## tetragonal WPt6Cu (P4/mmm)
r2SCAN results
Fermi-level density of states g(E_F) in the presence of SOC: 0.54 per eV per atom
atomization energy per atom with SOC: 5.55 eV per atom

## monoclinic SrAg2AuBr8 (P2/m)
r2SCAN+rVV10 results
Fermi-level density of states g(E_F) in the presence of SOC: 0.33 per eV per atom

## YPt8Ag3 (R3m)
r2SCAN results
Fermi-level density of states g(E_F) in the presence of SOC: 0.53 per eV per atom

## cubic V6IrPd (Pm-3)
r2SCAN results
Fermi-level density of states g(E_F) in the presence of SOC: 1.05 per eV per atom

## orthorhombic CuAu14Si (Amm2)
r2SCAN results
Fermi-level density of states g(E_F) in the presence of SOC: 0.30 per eV per atom

## Rb5Hg3F12 (P-62m)
r2SCAN results
Fermi-level density of states g(E_F) in the presence of SOC: 0.41 per eV per atom

## CuAu3Al (Cmcm)
r2SCAN results
Fermi-level density of states g(E_F) in the presence of SOC: 0.27 per eV per atom

## hexagonal Gd3RhAu2In3 (P-62m)
r2SCAN results
Fermi-level density of states g(E_F) in the presence of SOC: 0.56 per eV per atom